Simulation summary

* TlGdMo2O8 (Pbcn): r2SCAN+U shear modulus 15 GPa, Young's modulus 39 GPa
* BaCu2(TeO3)2Cl2 (P2_1): r²SCAN shear modulus 22.1 GPa, Young's modulus 56.8 GPa, Poisson ratio 0.29, density 4.98 g/cm³, hydrostatic bulk modulus 43.3 GPa, universal anisotropy index 1.2
* KFePtO4 (Pmc2_1): r2SCAN+U shear modulus 77 GPa, Young's modulus 197 GPa
* TlVO3 (P-1): r²SCAN shear modulus 11 GPa, Young's modulus 28 GPa
* Tl2PdAs4Se8 (P-1): r2SCAN+rVV10 shear modulus 10 GPa, Young's modulus 25 GPa
* perovskite DyGaO3: r²SCAN shear modulus 95.4 GPa, Young's modulus 248 GPa, Poisson ratio 0.30, density 8.51 g/cm³, hydrostatic bulk modulus 204 GPa, universal anisotropy index 0.18
* AgAu7Ga2 (I4/mmm): r²SCAN shear modulus 11.7 GPa, Young's modulus 33.9 GPa, Poisson ratio 0.45, density 14.8 g/cm³, hydrostatic bulk modulus 120 GPa, universal anisotropy index 12
* PbBi4Ta2O11Te (Pmc2_1): r²SCAN shear modulus 47 GPa, Young's modulus 114 GPa
* ScAsTe (P4/nmm): r2SCAN+rVV10 shear modulus 41 GPa, Young's modulus 105 GPa
* SrNb7O9 (P4/mmm): r²SCAN shear modulus 126 GPa, Young's modulus 316 GPa
* Sr2Ni3PtGe4 (P-4m2): r²SCAN shear modulus 41.0 GPa, Young's modulus 108 GPa, Poisson ratio 0.31, density 7.82 g/cm³, hydrostatic bulk modulus 95.7 GPa, universal anisotropy index 1.2
* Sr2FeTeO6 (P-1): r2SCAN+U shear modulus 41.9 GPa, Young's modulus 114 GPa, Poisson ratio 0.36, density 5.89 g/cm³, hydrostatic bulk modulus 134 GPa, universal anisotropy index 1.7